{"formula": "W2VSnS8", "sg": "Imm2, no. 44", "case": "-2.25% biaxial strain in the (010) plane, other dimensions held", "xc": "r2SCAN+rVV10", "net magnetization [μ_B/atom]": 0.11}
{"formula": "gallium-germanium-selenium glass (14 at.% Ga, 38 at.% Ge and 48 at.% Se)", "xc": "r2SCAN+rVV10", "remark": "a learned potential made the glass", "mass density (ρ) [g/cc]": 4.818, "Young's modulus [GPa]": 35.2, "average coordination number Z": 3.20, "bond length averaged over all bonds [Å]": 2.497, "E_form [eV per atom]": -0.235}
{"formula": "Ba4Se3", "sg": "R-3m, no. 166", "xc": "r2SCAN+rVV10", "layer strain upon isolation from the bulk [%]": -0.9, "interlayer spacing in the crystal [Å]": 15.46, "shortest distance between atoms in adjacent layers [Å]": 4.88}
{"formula": "BeICl", "sg": "C2/m", "xc": "r2SCAN+rVV10", "m*_DOS (electrons) [m_0]": 1.9, "CB effective density of states at 300 K [per cm³]": 6.6e+19, "ΔE to next CB [eV]": 0.18, "hole effective mass m_p* [m_0]": 5.2, "m_dh* [m_0]": 8.4, "effective density of states in the valence band at 300 K [per cm³]": 6.2e+20}
{"formula": "TiNbZn4", "sg": "F-43m, no. 216", "xc": "r²SCAN", "lattice constant a [Å]": 7.069, "calculated density [g/cc]": 7.566, "average distance from each atom to its closest neighbor [Å]": 2.643, "min. Nb–1NN distance [Å]": 2.931, "distance from niobium to the furthest atom in its first coordination sphere [Å]": 3.061}
{"formula": "Sc3Te", "sg": "P4/mmm, no. 123", "xc": "r²SCAN", "Te-site V_zz [×10²¹ V/m²]": 15.1, "Te quadrupolar asymmetry parameter η_Q": 0.00}
{"formula": "Nb4SiBi2", "sg": "I4/mcm, no. 140", "xc": "r²SCAN", "average Nb Bader charge [e]": 0.68, "average Si Bader charge [e]": -1.10, "average Bi Bader charge [e]": -0.81}
{"formula": "SrAg4Au", "sg": "F-43m", "xc": "r²SCAN", "free-carrier plasma frequency [eV]": 4.76, "rms Fermi velocity ⟨v_F²⟩^(1/2) [×10⁵ m/s]": 6.74, "interconnect figure of merit ρλ [×10⁻¹⁶ Ω m²]": 17.3}
{"formula": "Ni3Pt7", "sg": "C2/m, no. 12", "xc": "r²SCAN", "average volume per atom [Å3/atom]": 14.1}
{"formula": "CaPd9Bi2", "sg": "P4/mmm, no. 123", "xc": "r²SCAN", "average volume per atom [Å3/atom]": 17.1}
{"formula": "W3MoC4", "sg": "P-6m2, no. 187", "case": "(11-20) surface plane, 7.2 Å film", "xc": "rev-vdW-DF2", "remark": "doubtful", "mean density of states in a window of roughly ±0.2 eV centred on E_F [states/eV per atom]": 0.388}
{"formula": "K4CrO4(NO3)2", "sg": "P2_1/c, no. 14", "xc": "r²SCAN", "convex hull distance ΔE_hull [meV per atom]": 0.0, "cohesive energy [eV per atom]": 4.15, "calculated density [g/cc]": 2.51}